Simulation summary

crystal & symmetry & theory & g(EF) [per eV per atom] \\
\hline
AuIr3La8Te4 & R-3m & r2SCAN+rVV10 & 0.75 \\
Ag2BiSbTe4 & P2/m & r2SCAN+rVV10 & 0.13 \\